With HSE06+SOC, we obtain for holes in Bi3W2SbO12 (space group P1) an absolute Seebeck coefficient S(T = 600 K) at doping level N = 1e+18 cm⁻³ of 718 μV K⁻¹, an absolute Seebeck coefficient S(T = 600 K) at doping level N = 1e+19 cm⁻³ of 520 μV K⁻¹, an absolute Seebeck coefficient S(T = 600 K) at doping level N = 1e+20 cm⁻³ of 321 μV K⁻¹ and an absolute Seebeck coefficient S(T = 600 K) at doping level N = 1e+21 cm⁻³ of 123 μV K⁻¹.
With HSE06+SOC, we obtain for holes in BaAs2O6 (space group P-31m) an absolute Seebeck coefficient S(T = 600 K) at doping level N = 1e+18 cm⁻³ of 840 μV K⁻¹, an absolute Seebeck coefficient S(T = 600 K) at doping level N = 1e+19 cm⁻³ of 641 μV K⁻¹, an absolute Seebeck coefficient S(T = 600 K) at doping level N = 1e+20 cm⁻³ of 443 μV K⁻¹ and an absolute Seebeck coefficient S(T = 600 K) at doping level N = 1e+21 cm⁻³ of 245 μV K⁻¹.
Calculations on electrons in Cu2InAlSe4 (space group I-4) with r2SCAN+SOC (remark: The undoped crystal's own electrons and holes change the coefficient by 10 μV/K or more up to 10¹⁸ per cm³ at 900 K, and the second set's often at heavier doping and lower temperature too. Those values hang on the gap, and on giving electrons and holes the same relaxation time. r2SCAN usually makes a gap too narrow. HSE06 gives these bands a gap of 1.42 eV) yield an absolute Seebeck coefficient S(T = 600 K) at doping level N = 1e+18 cm⁻³ of -306 μV K⁻¹, an absolute Seebeck coefficient S(T = 600 K) at doping level N = 1e+19 cm⁻³ of -136 μV K⁻¹ and an absolute Seebeck coefficient S(T = 600 K) at doping level N = 1e+20 cm⁻³ of -47 μV K⁻¹.
With r2SCAN+SOC, we obtain for holes in Sr2InTaO6 (space group Fm-3m) an absolute Seebeck coefficient S(T = 600 K) at doping level N = 1e+18 cm⁻³ of 824 μV K⁻¹, an absolute Seebeck coefficient S(T = 600 K) at doping level N = 1e+19 cm⁻³ of 626 μV K⁻¹, an absolute Seebeck coefficient S(T = 600 K) at doping level N = 1e+20 cm⁻³ of 428 μV K⁻¹ and an absolute Seebeck coefficient S(T = 600 K) at doping level N = 1e+21 cm⁻³ of 235 μV K⁻¹.
Calculations on holes in pyrite-type FeSe2 with r2SCAN+SOC (remark: The undoped crystal's own electrons and holes change the coefficient by 10 μV/K or more up to 10¹⁸ per cm³ at 300 K, up to 10²⁰ at 600 K and up to 10²¹ at 900 K, and the second set's often at heavier doping and lower temperature too. Those values, of which some even have their sign reversed, hang on the gap, and on giving electrons and holes the same relaxation time. r2SCAN usually makes a gap too narrow. HSE06 gives these bands a gap of 1.55 eV; The holes are so heavy that they may hop rather than move in bands, which the calculation assumes) yield an absolute Seebeck coefficient S(T = 600 K) at doping level N = 1e+18 cm⁻³ of -301 μV K⁻¹, an absolute Seebeck coefficient S(T = 600 K) at doping level N = 1e+19 cm⁻³ of -196 μV K⁻¹, an absolute Seebeck coefficient S(T = 600 K) at doping level N = 1e+20 cm⁻³ of 472 μV K⁻¹ and an absolute Seebeck coefficient S(T = 600 K) at doping level N = 1e+21 cm⁻³ of 333 μV K⁻¹.
Calculations on free carriers (electrons) in Ag2SeF6 (space group C2/m) with HSE06+SOC yield an absolute Seebeck coefficient S(T = 600 K) at doping level N = 1e+18 cm⁻³ of -702 μV K⁻¹, an absolute Seebeck coefficient S(T = 600 K) at doping level N = 1e+19 cm⁻³ of -505 μV K⁻¹, an absolute Seebeck coefficient S(T = 600 K) at doping level N = 1e+20 cm⁻³ of -314 μV K⁻¹ and an absolute Seebeck coefficient S(T = 600 K) at doping level N = 1e+21 cm⁻³ of -153 μV K⁻¹.
With r2SCAN+SOC, we obtain for free carriers (electrons) in CdAlSbSe (space group R3m) (remark: The undoped crystal's own electrons and holes change the coefficient by 10 μV/K or more up to 10¹⁸ per cm³ at 900 K, and the second set's often at heavier doping and lower temperature too. Those values hang on the gap, and on giving electrons and holes the same relaxation time. r2SCAN usually makes a gap too narrow. HSE06 gives these bands a gap of 1.06 eV) an absolute Seebeck coefficient S(T = 600 K) at doping level N = 1e+18 cm⁻³ of -330 μV K⁻¹, an absolute Seebeck coefficient S(T = 600 K) at doping level N = 1e+19 cm⁻³ of -153 μV K⁻¹ and an absolute Seebeck coefficient S(T = 600 K) at doping level N = 1e+20 cm⁻³ of -50 μV K⁻¹.
With r2SCAN+SOC, we obtain for free carriers (electrons) in Sr5P4 (space group Cmce) (remark: The undoped crystal's own electrons and holes change the coefficient by 10 μV/K or more up to 10¹⁸ per cm³ at 900 K, and the second set's often at heavier doping and lower temperature too. Those values hang on the gap, and on giving electrons and holes the same relaxation time. r2SCAN usually makes a gap too narrow. HSE06 gives these bands a gap of 1.49 eV) an absolute Seebeck coefficient S(T = 600 K) at doping level N = 1e+18 cm⁻³ of -763 μV K⁻¹, an absolute Seebeck coefficient S(T = 600 K) at doping level N = 1e+19 cm⁻³ of -565 μV K⁻¹, an absolute Seebeck coefficient S(T = 600 K) at doping level N = 1e+20 cm⁻³ of -367 μV K⁻¹ and an absolute Seebeck coefficient S(T = 600 K) at doping level N = 1e+21 cm⁻³ of -166 μV K⁻¹.
With r2SCAN+SOC, we obtain for free carriers (electrons) in AlPSe2S2 (space group P222) an absolute Seebeck coefficient S(T = 600 K) at doping level N = 1e+18 cm⁻³ of -660 μV K⁻¹, an absolute Seebeck coefficient S(T = 600 K) at doping level N = 1e+19 cm⁻³ of -462 μV K⁻¹, an absolute Seebeck coefficient S(T = 600 K) at doping level N = 1e+20 cm⁻³ of -270 μV K⁻¹ and an absolute Seebeck coefficient S(T = 600 K) at doping level N = 1e+21 cm⁻³ of -100 μV K⁻¹.
With r2SCAN+SOC, we obtain for holes in Ge2SiS6 (space group Ibam) an absolute Seebeck coefficient S(T = 600 K) at doping level N = 1e+18 cm⁻³ of 668 μV K⁻¹, an absolute Seebeck coefficient S(T = 600 K) at doping level N = 1e+19 cm⁻³ of 470 μV K⁻¹, an absolute Seebeck coefficient S(T = 600 K) at doping level N = 1e+20 cm⁻³ of 274 μV K⁻¹ and an absolute Seebeck coefficient S(T = 600 K) at doping level N = 1e+21 cm⁻³ of 101 μV K⁻¹.
Calculations on electrons in CdAlCl4 (space group P-1) with r2SCAN+SOC yield an absolute Seebeck coefficient S(T = 600 K) at doping level N = 1e+18 cm⁻³ of -564 μV K⁻¹, an absolute Seebeck coefficient S(T = 600 K) at doping level N = 1e+19 cm⁻³ of -367 μV K⁻¹, an absolute Seebeck coefficient S(T = 600 K) at doping level N = 1e+20 cm⁻³ of -182 μV K⁻¹ and an absolute Seebeck coefficient S(T = 600 K) at doping level N = 1e+21 cm⁻³ of -45 μV K⁻¹.
Calculations on holes in BaZnCl4 (space group Pbcn) with HSE06+SOC yield an absolute Seebeck coefficient S(T = 600 K) at doping level N = 1e+18 cm⁻³ of 732 μV K⁻¹, an absolute Seebeck coefficient S(T = 600 K) at doping level N = 1e+19 cm⁻³ of 534 μV K⁻¹, an absolute Seebeck coefficient S(T = 600 K) at doping level N = 1e+20 cm⁻³ of 339 μV K⁻¹ and an absolute Seebeck coefficient S(T = 600 K) at doping level N = 1e+21 cm⁻³ of 169 μV K⁻¹.